Computed values

K2GeTe3 in P-1 by r2SCAN+rVV10 → volume of the unit cell (Z = 2) 447.6 Å³